First-principles data

With r2SCAN, we obtain for YScFe2Ge2C (Cm) a hull distance of 16 meV/atom, a cohesive energy per atom of 5.23 eV/atom, a DOS(E_F) of 0.36 per eV per atom, a γ_bare of 5.88 mJ/(mol K²) and a density ρ of 6.08 g/cm3.
Calculations on Ni2Se2BrCl (Pmm2) with r2SCAN+rVV10 yield a hull distance of 109 meV/atom, a cohesive energy per atom of 3.52 eV/atom, a DOS(E_F) of 0.35 per eV per atom, a γ_bare of 4.98 mJ/(mol K²) and a density ρ of 5.37 g/cm3.
Calculations on Pt6Cu5Au (Immm) with r2SCAN yield a hull distance of 52 meV/atom, a cohesive energy per atom of 4.86 eV/atom, a DOS(E_F) of 0.82 per eV per atom, a γ_bare of 23.2 mJ/(mol K²), a density ρ of 16.68 g/cm3 and an E_form (SOC) of -0.103 eV/atom.
Calculations on Tl3Sc2VSe6 (C2/m) with r2SCAN+rVV10 yield a hull distance of 22 meV/atom, a cohesive energy per atom of 4.27 eV/atom, a DOS(E_F) of 0.10 per eV per atom, a γ_bare of 2.9 mJ/(mol K²), a density ρ of 6.84 g/cm3 and an E_form (SOC) of -1.180 eV/atom.
With r2SCAN, we obtain for Sc2Ti4Sn3N3 (C2/c) a hull distance of 38 meV/atom, a cohesive energy per atom of 5.49 eV/atom, a DOS(E_F) of 0.55 per eV per atom, a γ_bare of 15.6 mJ/(mol K²), a density ρ of 6.20 g/cm3 and an E_form (SOC) of -1.240 eV/atom.
Calculations on Ba2Pt (R-3m) with r2SCAN+rVV10 yield a hull distance of 0.0 meV/atom, a cohesive energy per atom of 4.19 eV/atom, a DOS(E_F) of 0.44 per eV per atom, a γ_bare of 3.09 mJ/(mol K²), a density ρ of 5.86 g/cm3 and an E_form (SOC) of -0.619 eV/atom.
Calculations on Sr2Pd5Cu5 (Pmmm) with r2SCAN yield a hull distance of 0.0 meV/atom, a cohesive energy per atom of 4.00 eV/atom, a DOS(E_F) of 0.24 per eV per atom, a γ_bare of 6.8 mJ/(mol K²) and a density ρ of 8.31 g/cm3.
Calculations on TaTc (Pm-3m) with r2SCAN yield a hull distance of 0.0 meV/atom, a cohesive energy per atom of 7.69 eV/atom, a DOS(E_F) of 0.21 per eV per atom, a γ_bare of 1.00 mJ/(mol K²), a density ρ of 14.52 g/cm3 and an E_form (SOC) of -0.590 eV/atom.
With r2SCAN, we obtain for Zr6MoIr5 (Cmmm) a hull distance of 43 meV/atom, a cohesive energy per atom of 7.08 eV/atom, a DOS(E_F) of 0.55 per eV per atom, a γ_bare of 15.7 mJ/(mol K²), a density ρ of 12.43 g/cm3 and an E_form (SOC) of -0.792 eV/atom.
Calculations on Ba2IrGa3 (P6_3/mmc) with r2SCAN yield a hull distance of 60 meV/atom, a cohesive energy per atom of 3.80 eV/atom, a DOS(E_F) of 0.62 per eV per atom, a γ_bare of 8.70 mJ/(mol K²), a density ρ of 7.69 g/cm3 and an E_form (SOC) of -0.517 eV/atom.
With r2SCAN, we obtain for EuPa2O6 (P-3m1) a hull distance of 13 meV/atom, a cohesive energy per atom of 7.42 eV/atom, a DOS(E_F) of 0.64 per eV per atom, a γ_bare of 13.50 mJ/(mol K²), a density ρ of 9.56 g/cm3 and an E_form (SOC) of -3.887 eV/atom.
With r2SCAN, we obtain for Ti2WSn (P4/mmm) a hull distance of 73 meV/atom, a cohesive energy per atom of 5.37 eV/atom, a DOS(E_F) of 0.37 per eV per atom, a γ_bare of 3.48 mJ/(mol K²), a density ρ of 9.70 g/cm3 and an E_form (SOC) of -0.208 eV/atom.